Computed values

Within HSE06 hybrid DFT, a-La0.62Al0.22Si0.16O1.58 (remark: a learned potential made the glass) is found to have a theoretical gap with tail states of 5.330 eV.